Simulation summary

* Sr2GeSe2S2 in Ama2: PBEsol, with HSE06's band energies absolute value of the Seebeck coefficient S at p = 10¹⁸ cm⁻³ (p-type, same model) 550 μV K⁻¹, density of states effective mass m*d of holes from HSE06 bands 1.52 mₑ, n-type weighted mobility μn(md*/m0)^(3/2) 14 cm2/V·s, weighted hole mobility μ(m*_DOS/me)^(3/2) 16 cm2/V·s, ambipolar mobility 14.3 cm2/V·s